Computed values

## YHTeSe (space group Pm)
rVV10 results
cell volume V (8 atoms): 218.5 Å³

## SrCa2BiN (space group P4/mmm)
PBEsol results
cell volume V: 122.2 Å³
number of atoms in the cell: 5